We ran HISS on palladium gold antimonide (PdAuSb2) (P-3m1) and found that its unit cell volume is 87.64 Å³ and its number of formula units Z is 1.

We ran PBE on cadmium zinc telluride (CdZnTe2) (P3m1) and found that its unit cell volume is 130.2 Å³ and its number of formula units Z is 1.